Computed values

compound & space group & method & remark & result \\
\hline
Cr3Nb2N5 & #187 & PET-OMat-S (machine-learned potential) & - & volume of the unit cell 93.99 Å³; number of formula units Z 1 \\
EuSiN2 & #14 & DFT-r2SCAN & - & volume of the unit cell 215.7 Å³; number of atoms in the cell 16; volume per atom 13.48 Å³ \\
ZnMn2Ni & #123 & AM05 & - & volume of the unit cell (Z = 1) 49.08 Å³ \\
Al3InPSb3 & #6 & SevenNet-0 (machine-learned potential) & - & volume of the unit cell (8 atoms) 231.6 Å³; volume per atom 28.95 Å³ \\
GaIn4P4Sb & #44 & DFT-HSE06 & - & volume of the unit cell 524.5 Å³; number of atoms in the cell 20 \\
chalcopyrite ZnGeAs2 & I-42d & optB86b-vdW & - & volume of the unit cell (16 atoms) 365.9 Å³ \\
ZnCaF4 & #141 & DFT-r2SCAN & - & volume of the unit cell 351.4 Å³; number of atoms in the cell 24 \\
FeCo2NiB4 & Pm & MACE-MPA-0 (machine-learned potential) & - & volume of the unit cell (Z = 1) 62.59 Å³; volume per atom 7.824 Å³ \\
Ga2In2AsSb3 & #25 & PET-OMat-S (machine-learned potential) & - & volume of the unit cell 252.0 Å³; number of atoms in the cell 8; volume per atom 31.50 Å³ \\
Ba2SrZr3O9 & P-3m1 & rigid-ion Morse (force field) & - & volume of the unit cell (Z = 1) 219.7 Å³ \\
Tl2YLaS4 & #10 & DFT (LDA) & - & volume of the unit cell 206.6 Å³; number of atoms in the cell 8; volume per atom 25.83 Å³ \\
AlCsO2 & #227 & MACE-MPA-0 (machine-learned potential) & - & volume of the unit cell (Z = 8) 554.9 Å³ \\
InScN2 & #10 & DFT-PBEsol & - & volume of the unit cell 142.6 Å³; number of atoms in the cell 12 \\
In2AuTi & #123 & MACE-MPA-0 (machine-learned potential) & - & volume of the unit cell 78.06 Å³; number of atoms in the cell 4 \\
InMg3Ni2Rh2 & #69 & DFT-PBEsol & - & volume of the unit cell (32 atoms) 463.2 Å³ \\
Fr2KInCl6 & Fm-3m & r2SCAN+rVV10 & - & volume of the unit cell (40 atoms) 1298 Å³ \\
VNbTa2O10 & #6 & DFT-r2SCAN & - & volume of the unit cell 229.3 Å³; number of atoms in the cell 14 \\
Co5Li3O8 & #166 & r2SCAN+U & - & volume of the unit cell (hexagonal axes, 48 atoms) 421.4 Å³; volume per atom 8.780 Å³ \\
PbAs2O6 & #162 & DFT (LDA) & - & volume of the unit cell 111.0 Å³; number of formula units Z 1 \\
ZnSr2TeO6 & #12 & DFT-PBEsol & - & volume of the unit cell (20 atoms) 249.4 Å³ \\
Cs2O & P21/c & DFT-r2SCAN & - & volume of the unit cell (Z = 4) 370.6 Å³ \\
VAuC2O6 & #148 & MACE-MPA-0 (machine-learned potential) & doubtful: it relaxed to a cell whose proportions differ from the given one's by over 8% & volume of the unit cell (hexagonal axes, Z = 3) 352.3 Å³ \\
SrGe3Br6 & Cc & r2SCAN+rVV10 & - & volume of the unit cell 1290 Å³; number of formula units Z 4 \\
monoclinic WO3 & #14 & DFT-PBEsol & - & volume of the unit cell (32 atoms) 438.8 Å³ \\
MgLaZnIn & F-43m & DFT-HSE06 & - & volume of the unit cell 394.5 Å³; number of formula units Z 4 \\
Sn3Au & #123 & PET-OMat-S (machine-learned potential) & - & volume of the unit cell 107.7 Å³; number of atoms in the cell 4 \\
PdNiCo2 & #129 & DFT (LDA) & - & volume of the unit cell 89.45 Å³; number of atoms in the cell 8 \\
Ca2CdSbBi & Cmc21 & DFT-PBEsol & - & volume of the unit cell 584.4 Å³; number of formula units Z 4 \\
ZnY6S4 & #63 & DFT-r2SCAN & - & volume of the unit cell (44 atoms) 1012 Å³; volume per atom 22.99 Å³ \\
Zn2SeTe & #160 & DFT-PBE & - & volume of the unit cell (hexagonal axes) 316.2 Å³; number of atoms in the cell 12; volume per atom 26.35 Å³ \\
AlHf2 & #189 & BLYP & - & volume of the unit cell (Z = 2) 126.7 Å³ \\
AlGa4N5 & #160 & DFT-PBEsol & - & volume of the unit cell (hexagonal axes) 335.9 Å³; number of atoms in the cell 30 \\